First-principles data

According to r2SCAN+U, tetragonal FeMgO4Rh [#91] has an E_hull of 0.0 meV per atom and a theoretical density of 5.49 g/cm3.
At the r2SCAN level, tetragonal Bi2InTi5 [#140] shows a Bi NQCC (absolute value) of 315 MHz and a maximum bismuth nuclear quadrupole resonance (NQR) frequency of 51.5 MHz.
At the r2SCAN level, monoclinic La2Nb3Si4 [#14] shows an elastic tensor component C46 of 1.5 GPa.
According to r2SCAN+rVV10, NbSn2S5Se [P3m1] (-1.5% uniaxial strain along [11-20]) has a mean transverse strain ε_trans of 0.381 %.
At the r2SCAN level, CaSc2GaO [P4/mmm] shows a shear modulus μ of 66.8 GPa, an E of 161 GPa, a Poisson's ratio of 0.20, a theoretical density of 4.02 g/cm3, a bulk modulus of 90.2 GPa and a universal elastic anisotropy index of 0.09.
According to HSE06, In on Ga's site next to Li on Ga's site in β-Ga2O3 [C2/m] (remark: the host may rearrange around In_Ga–Li_Ga(+1)) has a binding energy E_b for In_Ga (q = 0) + Li_Ga (q = +1) -> (In_Ga–Li_Ga) (q = +1) (isolated defects minus complex) of -0.05 eV.
According to EAM (force field), monoclinic Al7Ni [#12] (remark: without LO-TO splitting) has a highest-frequency Γ mode without LO–TO splitting of 322 cm⁻¹.
At the r2SCAN+D4 level, tetragonal Cu2O2Sr [#141] (uniaxial strain ε = +1.6% along [110]) shows a lowest zone-center optical phonon frequency (negative if imaginary) of 55.72 cm⁻¹ and an orientationally averaged refractive index in the long-wavelength limit of 2.363.
According to r2SCAN, orthorhombic AgPt2Y3 [#65] has an elastic tensor component C11 of 145 GPa, an elastic tensor component C12 of 78.0 GPa, an elastic tensor component C13 of 78.5 GPa, an elastic tensor component C22 of 153 GPa, an elastic tensor component C23 of 82.7 GPa and an elastic tensor component C33 of 151 GPa.
At the HSE06 level, Al on Zn's site in ZnSiAsP [Cc] shows a (0/+) donor level above the valence band of 1.77 eV and a (0/+) donor level below the conduction band of 0.04 eV.
According to r2SCAN+rVV10, monoclinic SrNb2O6(011) grown on monoclinic Ba2TiO4(001) has a work of interfacial separation of 1.58 J/m2, a shortest nearest-neighbour distance across the interface of 2.02 Å and an interface dipole of 0.648 eV.
At the r2SCAN level, monoclinic GaPd8Si2 [#12] shows a plasma frequency ω_p of 4.98 eV, a v_F,rms of 6.09 ×10⁵ m/s, a ρ·λ of 12.7 ×10⁻¹⁶ Ω m², a lowest plasma frequency ω_p of 4.42 eV, a largest intraband plasma frequency of 5.44 eV and a product of bulk resistivity and mean free path (ρ_0λ) along the optimal axis of 11.2 ×10⁻¹⁶ Ω m².
According to SevenNet-0+D3(BJ) (machine-learned potential), Cd3Zn5S6Te2 [P3m1] (-0.8% biaxial strain in the (0001) plane) has an atomic volume of 23.4 A^3/atom.
According to r2SCAN, M′-type neodymium tantalate (calculated at 600 K) has a 50% quantile of the κ_L-weighted phonon frequency distribution of 65 cm⁻¹ and a 90% quantile of the κ_L-weighted phonon frequency distribution of 356 cm⁻¹.
At the r2SCAN+rVV10 level, ThO2(111) (fluorite structure) covered by Al3Sc(111) (remark: this method failed a lab check: a work of adhesion's change between two substrates) shows a work of separation (WoS) of 0.980 J/m2, an interfacial work of adhesion (bounded above by 2γ of the metal) of 0.977 J/m2 and an angle of contact of 110 °.
According to r2SCAN, the 193Ir Mössbauer spectrum of Ir8In [I4/mmm] has a site-averaged isomer shift δ_IS (rel. to Ir metal) of -0.20 mm/s.